LaLu₃S₆ [#11] was studied in DFT (r2SCAN), where its mean electron mass equals 0.68 m_e. Within r²SCAN+rVV10, Sr2InGaSe5 [Cmc21] is found to have a mean electron mass of 0.38 m_e. Ba5Bi2O2 [P4/mmm] was studied in HSE06 + SOC, where its mean electron mass equals 0.18 m_e. K₂Ca₂AsP [#99] was studied in r²SCAN+rVV10, where its mean electron mass equals 0.31 m_e. Cd₃Be₂S₄Te [#160] was studied in hybrid DFT (HSE06), where its mean electron mass equals 0.22 m_e. C7H11N3O [P21/m] was studied in r²SCAN+rVV10, where its mean electron mass equals 4.00 m_e. Within MVS, CsIrS2 [R3m] is found to have a mean electron mass of 0.50 m_e. CO₂ [#136] was studied in HSE06+D3, where its mean electron mass equals 0.71 m_e. Within r²SCAN+U, Sr₂ZrWO₆ [#2] is found to have a mean electron mass of 0.69 m_e. Na₂BeGeSb₂ [#156] was studied in SCAN (remark: doubtful), where its mean electron mass equals 0.07 m_e. Within r²SCAN+rVV10, CsAtCl₆ [#166] is found to have a mean electron mass of 1.10 m_e. W₂Mo₂SSe₇ [#156] ((0001)-plane biaxial strain: +1.5%, cell clamped out of plane) was studied in r²SCAN+rVV10, where its mean electron mass equals 0.63 m_e.